RaTe3 (P-421m), temperature: 600, bands: hse06, carriers: holes, doping: 19 by strained cells' levels (r²SCAN, without spin-orbit coupling) => hole deformation potential Ξh 1.7 eV
ordered MgTe0.75S0.25 (No. 31) by r²SCAN+rVV10 => formation enthalpy -1.17 eV per atom
stannite-type SnHgCu2Te4, Al_Sn defect, in the growth that favours it most by r²SCAN+rVV10 with HSE06 band edges => midgap formation energy 0.14 eV
CuFe (No. 67) by DFT (r2SCAN) => calculated bandgap 0.00 eV
IrBaNa2O4 (No. 119) by optPBE-vdW => net magnetization 0.00 μ_B/atom
RbKBi2O6 (Fm-3m) by DFT (r2SCAN) => cell volume per atom 15.1 Å^3/atom
LiSbF6 (No. 148), Mo_Sb defect by r²SCAN with HSE06 band edges => PL band width W(300 K) for hole capture by the 0 state 0.79 eV
ordered Ta0.5Nb0.5CoAl2 (No. 115) by OFR2 => formation enthalpy -0.22 eV per atom
Cr2GaKO8 (No. 12) by DFT (r2SCAN) => nearest-neighbour bond length d(Cr–O) 1.59 Å, nearest-neighbour bond length d(Ga–O) 1.96 Å, nearest-neighbour bond length d(K–O) 2.78 Å
Ni4ZnO5 (No. 12), at 600 K by r²SCAN+U => κL along a 8.4 W m-1 K-1, b-direction phonon thermal conductivity kph 10 W m-1 K-1, lattice thermal conductivity along the c axis 8.5 W m-1 K-1
CoGeF6 (No. 148) by r²SCAN+U => calculated min. direct gap 4.13 eV
Ru2BaO6 (No. 162) by DFT (r2SCAN) => axial thermal expansivity (1/a)(da/dT) at 300 K 0.5 10⁻⁶/K, αb (300 K) 0.5 10⁻⁶/K, coefficient of thermal expansion (CTE) in the c direction at 300 K 11.4 10⁻⁶/K